Computed values

Sc2FeIr5B2 in P4/mbm was studied in r²SCAN, where its imaginary dielectric function ε2 (interband only) at 3 eV equals 20 and its imaginary dielectric function ε2 (interband only) at 5 eV equals 12.
Within r2SCAN+rVV10, P42/mnm MoO2(100) on P63mc ZnS(10-10) [4H polytype] (remark: this method failed a lab check: work of separation) is found to have a work of separation (WoS) of 0.492 J m-2.
Within r²SCAN, MgBeTe2 in Pna21 is found to have a B0 of 47 GPa.
Within r2SCAN+rVV10, CsTlBr4 in P212121 is found to have a main component Vzz of the EFG tensor at Cs of 1.69 ×10²¹ V/m², a ηQ(Cs) of 0.79, an unsigned quadrupole coupling constant (QCC) of Cs of 0.140 MHz, a highest pure quadrupole resonance frequency of cesium of 0.028 MHz, a main component Vzz of the EFG tensor at Tl of -7.72 ×10²¹ V/m² and a ηQ(Tl) of 0.13.
MgTi2In2 in P4/mbm was studied in r²SCAN, where its average QTAIM charge of Mg equals 1.31 e, its average QTAIM charge of Ti equals 0.95 e and its average QTAIM charge of In equals -1.61 e.
Within r2SCAN+rVV10, Cs3Rb2NaBr6 in C2/m is found to have a main component Vzz of the EFG tensor at Rb of 2.26 ×10²¹ V/m², a ηQ(Rb) of 0.13, an unsigned quadrupole coupling constant (QCC) of Rb of 7.29 MHz, a highest pure quadrupole resonance frequency of rubidium of 3.65 MHz, a main component Vzz of the EFG tensor at Na of 0.129 ×10²¹ V/m² and a ηQ(Na) of 0.55.
RbIn(SeO3)2 in Pnma was studied in r²SCAN, where its ω_max equals 850 1/cm, its maximum ωLO(Γ) equals 850 1/cm, its average phonon frequency equals 329 1/cm, its Debye temperature from the mean phonon frequency equals 631 K, its largest gap in the phonon spectrum equals 141 1/cm and its zero-point vibrational energy (ZPVE) equals 61.2 meV atom⁻¹.
A neutral aluminum self-interstitial (Al_i) in Ga3Al3As4Sb2 in Pmm2 (24 atoms per supercell) was studied in r²SCAN, where its largest atomic shift in the host crystal equals 0.232 Å.